First-principles data

r2SCAN + spin-orbit coupling predicts that hole transport in Sr3Ta2O8 (R-3m) has a S at carrier concentration 1e+18 cm⁻³ and T = 600 K of 827 μV/K, a S at carrier concentration 1e+19 cm⁻³ and T = 600 K of 628 μV/K, a S at carrier concentration 1e+20 cm⁻³ and T = 600 K of 430 μV/K and a S at carrier concentration 1e+21 cm⁻³ and T = 600 K of 232 μV/K.
HSE06 + spin-orbit coupling predicts that electrons in the conduction band of lisiguangite (BiCuPtS3) has a S at carrier concentration 1e+18 cm⁻³ and T = 600 K of -573 μV/K, a S at carrier concentration 1e+19 cm⁻³ and T = 600 K of -377 μV/K, a S at carrier concentration 1e+20 cm⁻³ and T = 600 K of -199 μV/K and a S at carrier concentration 1e+21 cm⁻³ and T = 600 K of -93 μV/K.
r2SCAN + spin-orbit coupling gives hole transport in Mg3Ga2Se6 (R3) a S at carrier concentration 1e+18 cm⁻³ and T = 600 K of 690 μV/K, a S at carrier concentration 1e+19 cm⁻³ and T = 600 K of 492 μV/K, a S at carrier concentration 1e+20 cm⁻³ and T = 600 K of 295 μV/K and a S at carrier concentration 1e+21 cm⁻³ and T = 600 K of 106 μV/K.
r2SCAN + spin-orbit coupling gives electrons in Dy2CdGe2 (P4/mbm) (remark: The undoped crystal's own electrons and holes change the coefficient by 10 μV/K or more up to 10²¹ per cm³ at 300 K, up to 10²¹ at 600 K and up to 10²¹ at 900 K, and the second set's often at heavier doping and lower temperature too. Those values, of which some even have their sign reversed, hang on the overlap, and on giving electrons and holes the same relaxation time. r2SCAN can close a real gap. In the DFT code and without spin-orbit coupling, HSE06 gives these bands no gap) a S at carrier concentration 1e+18 cm⁻³ and T = 600 K of 2 μV/K, a S at carrier concentration 1e+19 cm⁻³ and T = 600 K of 2 μV/K, a S at carrier concentration 1e+20 cm⁻³ and T = 600 K of 2 μV/K and a S at carrier concentration 1e+21 cm⁻³ and T = 600 K of 4 μV/K.
HSE06 + spin-orbit coupling gives electrons in the conduction band of Th2N2S (P-3m1) a S at carrier concentration 1e+18 cm⁻³ and T = 600 K of -540 μV/K, a S at carrier concentration 1e+19 cm⁻³ and T = 600 K of -345 μV/K, a S at carrier concentration 1e+20 cm⁻³ and T = 600 K of -175 μV/K and a S at carrier concentration 1e+21 cm⁻³ and T = 600 K of -76 μV/K.
r2SCAN + spin-orbit coupling predicts that electrons in the conduction band of MgIn2Te2Se2 (C2) has a S at carrier concentration 1e+18 cm⁻³ and T = 600 K of -379 μV/K, a S at carrier concentration 1e+19 cm⁻³ and T = 600 K of -195 μV/K and a S at carrier concentration 1e+20 cm⁻³ and T = 600 K of -92 μV/K.
r2SCAN + spin-orbit coupling gives electrons in the conduction band of BaCuP (P63/mmc) (remark: The undoped crystal's own electrons and holes change the coefficient by 10 μV/K or more up to 10²⁰ per cm³ at 300 K, up to 10²¹ at 600 K and up to 10²¹ at 900 K, and the second set's often at heavier doping and lower temperature too. Those values, of which some even have their sign reversed, hang on the overlap, and on giving electrons and holes the same relaxation time. r2SCAN can close a real gap. HSE06 gives these bands no gap) a S at carrier concentration 1e+18 cm⁻³ and T = 600 K of 0 μV/K, a S at carrier concentration 1e+19 cm⁻³ and T = 600 K of -1 μV/K, a S at carrier concentration 1e+20 cm⁻³ and T = 600 K of -5 μV/K and a S at carrier concentration 1e+21 cm⁻³ and T = 600 K of -34 μV/K.
HSE06 + spin-orbit coupling gives electrons in the conduction band of kurgantaite (SrCaB5O9Cl·H2O) a S at carrier concentration 1e+18 cm⁻³ and T = 600 K of -503 μV/K, a S at carrier concentration 1e+19 cm⁻³ and T = 600 K of -308 μV/K and a S at carrier concentration 1e+20 cm⁻³ and T = 600 K of -132 μV/K.
r2SCAN + spin-orbit coupling predicts that electrons in the conduction band of AgGeSiP3 (Cm) (remark: The undoped crystal's own electrons and holes change the coefficient by 10 μV/K or more up to 10²⁰ per cm³ at 300 K, up to 10²⁰ at 600 K and up to 10²⁰ at 900 K, and the second set's often at heavier doping and lower temperature too. Those values hang on the overlap, and on giving electrons and holes the same relaxation time. r2SCAN can close a real gap. HSE06 gives these bands a gap of 0.31 eV) has a S at carrier concentration 1e+18 cm⁻³ and T = 600 K of -51 μV/K, a S at carrier concentration 1e+19 cm⁻³ and T = 600 K of -59 μV/K, a S at carrier concentration 1e+20 cm⁻³ and T = 600 K of -114 μV/K and a S at carrier concentration 1e+21 cm⁻³ and T = 600 K of -86 μV/K.
r2SCAN + spin-orbit coupling predicts that electrons in the conduction band of SrTaAsO6 (P312) has a S at carrier concentration 1e+18 cm⁻³ and T = 600 K of -551 μV/K, a S at carrier concentration 1e+19 cm⁻³ and T = 600 K of -355 μV/K, a S at carrier concentration 1e+20 cm⁻³ and T = 600 K of -172 μV/K and a S at carrier concentration 1e+21 cm⁻³ and T = 600 K of -55 μV/K.
HSE06 predicts that electrons in the conduction band of cubic PrAlO3 has a S at carrier concentration 1e+18 cm⁻³ and T = 600 K of -526 μV/K, a S at carrier concentration 1e+19 cm⁻³ and T = 600 K of -329 μV/K and a S at carrier concentration 1e+20 cm⁻³ and T = 600 K of -149 μV/K.
r2SCAN + spin-orbit coupling predicts that electrons in the conduction band of Mg5SeS4 (I4/mmm) has a S at carrier concentration 1e+18 cm⁻³ and T = 600 K of -541 μV/K, a S at carrier concentration 1e+19 cm⁻³ and T = 600 K of -344 μV/K, a S at carrier concentration 1e+20 cm⁻³ and T = 600 K of -159 μV/K and a S at carrier concentration 1e+21 cm⁻³ and T = 600 K of -48 μV/K.
HSE06 + spin-orbit coupling gives electrons in the conduction band of ZnTa2O6 (C2/m) a S at carrier concentration 1e+18 cm⁻³ and T = 600 K of -817 μV/K, a S at carrier concentration 1e+19 cm⁻³ and T = 600 K of -618 μV/K, a S at carrier concentration 1e+20 cm⁻³ and T = 600 K of -420 μV/K and a S at carrier concentration 1e+21 cm⁻³ and T = 600 K of -226 μV/K.
HSE06 + spin-orbit coupling gives electrons in the conduction band of Nb2Ir2InSb (I-42d) a S at carrier concentration 1e+18 cm⁻³ and T = 600 K of -547 μV/K, a S at carrier concentration 1e+19 cm⁻³ and T = 600 K of -351 μV/K, a S at carrier concentration 1e+20 cm⁻³ and T = 600 K of -169 μV/K and a S at carrier concentration 1e+21 cm⁻³ and T = 600 K of -47 μV/K.
r2SCAN + spin-orbit coupling gives electrons in the conduction band of SrCu4Sn2 (I4/mcm) (remark: The undoped crystal's own electrons and holes change the coefficient by 10 μV/K or more up to 10²¹ per cm³ at 300 K, up to 10²¹ at 600 K and up to 10²¹ at 900 K, and the second set's often at heavier doping and lower temperature too. Those values, of which some even have their sign reversed, hang on the overlap, and on giving electrons and holes the same relaxation time. r2SCAN can close a real gap) a S at carrier concentration 1e+18 cm⁻³ and T = 600 K of -2 μV/K, a S at carrier concentration 1e+19 cm⁻³ and T = 600 K of -2 μV/K, a S at carrier concentration 1e+20 cm⁻³ and T = 600 K of -2 μV/K and a S at carrier concentration 1e+21 cm⁻³ and T = 600 K of 1 μV/K.
r2SCAN + spin-orbit coupling gives electrons in the conduction band of stannite CuZn2GaSe4 (I-42m) a S at carrier concentration 1e+18 cm⁻³ and T = 600 K of -306 μV/K, a S at carrier concentration 1e+19 cm⁻³ and T = 600 K of -134 μV/K and a S at carrier concentration 1e+20 cm⁻³ and T = 600 K of -44 μV/K.
HSE06 + spin-orbit coupling gives holes in Sr2Al2GeO7 (P21) (remark: The holes are so heavy that they may hop rather than move in bands, which the calculation assumes) a S at carrier concentration 1e+18 cm⁻³ and T = 600 K of 782 μV/K, a S at carrier concentration 1e+19 cm⁻³ and T = 600 K of 584 μV/K, a S at carrier concentration 1e+20 cm⁻³ and T = 600 K of 386 μV/K and a S at carrier concentration 1e+21 cm⁻³ and T = 600 K of 188 μV/K.
r2SCAN + spin-orbit coupling gives electrons in the conduction band of Hf3TiO8 (I-42m) a S at carrier concentration 1e+18 cm⁻³ and T = 600 K of -760 μV/K, a S at carrier concentration 1e+19 cm⁻³ and T = 600 K of -562 μV/K, a S at carrier concentration 1e+20 cm⁻³ and T = 600 K of -364 μV/K and a S at carrier concentration 1e+21 cm⁻³ and T = 600 K of -170 μV/K.
r2SCAN + spin-orbit coupling gives hole transport in Si3As4 (P-43m) (remark: The undoped crystal's own electrons and holes change the coefficient by 10 μV/K or more up to 10¹⁸ per cm³ at 600 K and up to 10¹⁹ at 900 K, and the second set's often at heavier doping and lower temperature too. Those values hang on the gap, and on giving electrons and holes the same relaxation time. r2SCAN usually makes a gap too narrow. HSE06 gives these bands a gap of 0.92 eV) a S at carrier concentration 1e+18 cm⁻³ and T = 600 K of 634 μV/K, a S at carrier concentration 1e+19 cm⁻³ and T = 600 K of 509 μV/K, a S at carrier concentration 1e+20 cm⁻³ and T = 600 K of 314 μV/K and a S at carrier concentration 1e+21 cm⁻³ and T = 600 K of 135 μV/K.
HSE06 + spin-orbit coupling predicts that electrons in BaSrMgP2 (Cmc21) has a S at carrier concentration 1e+18 cm⁻³ and T = 600 K of -489 μV/K, a S at carrier concentration 1e+19 cm⁻³ and T = 600 K of -294 μV/K, a S at carrier concentration 1e+20 cm⁻³ and T = 600 K of -124 μV/K and a S at carrier concentration 1e+21 cm⁻³ and T = 600 K of -59 μV/K.
r2SCAN + spin-orbit coupling gives electrons in the conduction band of HgS (P63/m) (remark: The undoped crystal's own electrons and holes change the coefficient by 10 μV/K or more up to 10¹⁸ per cm³ at 300 K, up to 10¹⁹ at 600 K and up to 10¹⁹ at 900 K, and the second set's often at heavier doping and lower temperature too. Those values hang on the gap, and on giving electrons and holes the same relaxation time. r2SCAN usually makes a gap too narrow. HSE06 gives these bands a gap of 0.67 eV) a S at carrier concentration 1e+18 cm⁻³ and T = 600 K of -66 μV/K, a S at carrier concentration 1e+19 cm⁻³ and T = 600 K of -104 μV/K and a S at carrier concentration 1e+20 cm⁻³ and T = 600 K of -44 μV/K.
HSE06 + spin-orbit coupling gives electrons in the conduction band of Cd3O2S (Cc) a S at carrier concentration 1e+18 cm⁻³ and T = 600 K of -346 μV/K, a S at carrier concentration 1e+19 cm⁻³ and T = 600 K of -165 μV/K and a S at carrier concentration 1e+20 cm⁻³ and T = 600 K of -52 μV/K.
r2SCAN + spin-orbit coupling gives holes in InNbO4 (C2/m) a S at carrier concentration 1e+18 cm⁻³ and T = 600 K of 774 μV/K, a S at carrier concentration 1e+19 cm⁻³ and T = 600 K of 575 μV/K, a S at carrier concentration 1e+20 cm⁻³ and T = 600 K of 378 μV/K and a S at carrier concentration 1e+21 cm⁻³ and T = 600 K of 187 μV/K.
r2SCAN + spin-orbit coupling gives electrons in InGaTe3 (Cc) (remark: The undoped crystal's own electrons and holes change the coefficient by 10 μV/K or more up to 10¹⁸ per cm³ at 900 K, and the second set's often at heavier doping and lower temperature too. Those values hang on the gap, and on giving electrons and holes the same relaxation time. r2SCAN usually makes a gap too narrow. HSE06 gives these bands a gap of 1.18 eV) a S at carrier concentration 1e+18 cm⁻³ and T = 600 K of -587 μV/K, a S at carrier concentration 1e+19 cm⁻³ and T = 600 K of -390 μV/K, a S at carrier concentration 1e+20 cm⁻³ and T = 600 K of -206 μV/K and a S at carrier concentration 1e+21 cm⁻³ and T = 600 K of -81 μV/K.